Compound  Space group  Functional  Remark  Result
HgSnS  P2₁/m  r²SCAN with spin–orbit coupling  The undoped crystal's own electrons and holes change the coefficient by 10 μV/K or more up to 10²⁰ per cm³ at 300 K, up to 10²⁰ at 600 K and up to 10²⁰ at 900 K, and the second set's often at heavier doping and lower temperature too. Those values hang on the overlap, and on giving electrons and holes the same relaxation time. r2SCAN can close a real gap. HSE06 gives these bands no gap  intrinsic thermopower along the most conductive direction at 300 K 87 uV/K; intrinsic thermopower along the most conductive direction at 600 K 98 uV/K; intrinsic thermopower along the most conductive direction at 900 K 79 uV/K; Seebeck coefficient α without doping (second most conductive axis, T = 300 K) -21 uV/K; Seebeck coefficient α without doping (second most conductive axis, T = 600 K) -56 uV/K; Seebeck coefficient α without doping (second most conductive axis, T = 900 K) -83 uV/K
TiCoAs  Pnma  r²SCAN with spin–orbit coupling  The undoped crystal's own electrons and holes change the coefficient by 10 μV/K or more up to 10²¹ per cm³ at 300 K, up to 10²¹ at 600 K and up to 10²¹ at 900 K, and the second set's often at heavier doping and lower temperature too. Those values, of which some even have their sign reversed, hang on the overlap, and on giving electrons and holes the same relaxation time. r2SCAN can close a real gap. HSE06 gives these bands no gap  intrinsic c-axis thermopower at 300 K -40 uV/K; intrinsic c-axis thermopower at 600 K -33 uV/K; intrinsic c-axis thermopower at 900 K -21 uV/K
BaRh₂Si₉  C2/c  r²SCAN with spin–orbit coupling  The undoped crystal's own electrons and holes change the coefficient by 10 μV/K or more up to 10¹⁹ per cm³ at 300 K, up to 10²⁰ at 600 K and up to 10²⁰ at 900 K, and the second set's often at heavier doping and lower temperature too. Those values hang on the gap, and on giving electrons and holes the same relaxation time. HSE06 gives these bands a gap of 0.33 eV  S (undoped, 300 K) 139 uV/K; S (undoped, 600 K) 95 uV/K; S (undoped, 900 K) 63 uV/K
ScCu₄In  F4̄3m  HSE06 with spin–orbit coupling  -  S (undoped, 300 K) 20 uV/K; S (undoped, 600 K) 29 uV/K; S (undoped, 900 K) 33 uV/K
WMoSeS₃  P3m1  r²SCAN with spin–orbit coupling  The undoped crystal's own electrons and holes change the coefficient by 10 μV/K or more up to 10¹⁹ per cm³ at 900 K, and the second set's often at heavier doping and lower temperature too. Those values hang on the gap, and on giving electrons and holes the same relaxation time. r2SCAN usually makes a gap too narrow. HSE06 gives these bands a gap of 1.08 eV  S (undoped, 600 K) -106 uV/K; S (undoped, 900 K) -58 uV/K
Ag₂GaAlSe₄  I4̄  r²SCAN with spin–orbit coupling  -  intrinsic Saa(900 K) -570 uV/K; intrinsic c-axis thermopower at 900 K -586 uV/K
HgCdS2  P-4m2  HSE06 with spin–orbit coupling  -  intrinsic Saa(900 K) -437 uV/K; intrinsic c-axis thermopower at 900 K -441 uV/K
TiS3  P21/m  r²SCAN with spin–orbit coupling  The undoped crystal's own electrons and holes change the coefficient by 10 μV/K or more up to 10¹⁹ per cm³ at 600 K and up to 10¹⁹ at 900 K, and the second set's often at heavier doping and lower temperature too. Those values hang on the gap, and on giving electrons and holes the same relaxation time. r2SCAN usually makes a gap too narrow. HSE06 gives these bands a gap of 1.08 eV  intrinsic thermopower along the most conductive direction at 300 K 644 uV/K; intrinsic thermopower along the most conductive direction at 600 K -177 uV/K; intrinsic thermopower along the most conductive direction at 900 K -82 uV/K; Seebeck coefficient α without doping (second most conductive axis, T = 300 K) -377 uV/K; Seebeck coefficient α without doping (second most conductive axis, T = 600 K) 364 uV/K; Seebeck coefficient α without doping (second most conductive axis, T = 900 K) 264 uV/K